Calculated properties

[HSE06 hybrid DFT] monoclinic Y(SeO3)F(100) (P2_1/m), terminated by F over Se, from the bulk band edges: surface ionization potential (IP) = 8.12 eV
[HSE06 hybrid DFT] trigonal elemental selenium(11-20) (P3_121), terminated by 2 Se over Se, from the bulk band edges: surface ionization potential (IP) = 5.40 eV [measured: Se (P3121): surface ionisation energy 6 eV (photoemission threshold)]